Simulation summary

compound; symmetry; theory; remark; result
I4/mmm In(001) on P-4m2 HgCdTe2(001) [zincblende (100)]; -; r2SCAN+rVV10; this method failed a lab check: work of separation; work of separation 0.42 J/m²
tetragonal Pd9PtGa2; P4/mmm; r²SCAN; -; states at the Fermi level 0.90 per eV per atom